trigonal BaIrAsO6 (space group P312, #149) / r2SCAN+rVV10 / calculated band gap: 0.49 eV
monoclinic TaWO5 (space group P2_1/m, #11) / r2SCAN+U / calculated least direct gap: 1.29 eV
orthorhombic ZrCuAl (space group Imma, #74) / r2SCAN+rVV10 / magnetic moment: 0.34 μB/atom
orthorhombic Cu2CdGeSe4 (space group Pmn2_1, #31), V_Cd defect / r2SCAN with HSE06 band edges (remark: further charges may be stable) / transition level above valence band (-1/-2): 0.20 eV / transition level below conduction band (-1/-2): 0.74 eV
rhombohedral Gd3Ag2Al7 (space group R-3m, #166) / r2SCAN / electrons per atom (filled shells, Al 3p): 2.3 / band centre from the Fermi level (filled shells, Al 3p): -3.23 eV
monoclinic Li2US3 (space group C2/m, #12) / r2SCAN / bulk modulus: 42 GPa
tetragonal InGaAl2N4 (space group I-4, #82), under biaxial strain of +3% in the (001) plane / r2SCAN / lattice constant a: 4.706 Å / lattice constant c: 8.712 Å / density: 5.069 g/cm³ / mean distance to the nearest neighbour: 1.946 Å / shortest distance from N to its first shell of neighbours: 1.899 Å / longest distance from N to its first shell of neighbours: 2.158 Å
orthorhombic MgSeO3 (space group Pnma, #62), free holes / HSE06+SOC / highest power factor over relaxation time (300 K): 12 ×10¹⁰ W/(m K² s) / highest power factor over relaxation time (600 K): 26 ×10¹⁰ W/(m K² s) / highest power factor over relaxation time (900 K): 35 ×10¹⁰ W/(m K² s)
orthorhombic Ni3RhGe2 (space group Pmc2_1, #26) / r2SCAN / mean interband ε2 from 800 to 2500 nm: 39
cubic LaPt3Se4 (space group Pm-3n, #223) / r2SCAN / mean linear thermal expansion at 300 K in the full quasi-harmonic approximation by r2SCAN: 7.2 10⁻⁶/K / share of the positive part of the expansion at 300 K that modes with a negative Grüneisen parameter cancel, by r2SCAN: 13 % / estimated high-temperature thermal pressure coefficient by r2SCAN: 2.28 MPa/K
monoclinic AlPSe (space group C2/m, #12), T/K = 600 / r2SCAN+rVV10 / median speed (heat carriers along the best direction): 2.5 km/s / median lifetime (heat carriers along the best direction): 5.9 ps
monoclinic Mg2AuGa2 (space group C2/m, #12) / r2SCAN / interband ε2 (0.5 eV): 97 / interband ε2 (0.75 eV): 53 / interband ε2 (1 eV): 34 / interband ε2 (1.25 eV): 28 / interband ε2 (1.5 eV): 22 / interband ε2 (2 eV): 29